First-principles data

Q: What does PBEsol give for tetragonal BaZnIn₃ in I4mm (remark: doubtful)?
A: The bare c-axis plasma frequency ω_p,c is 4.205 eV and the c-axis resistivity–mean free path product is 22.55 10⁻¹⁶ Ω m².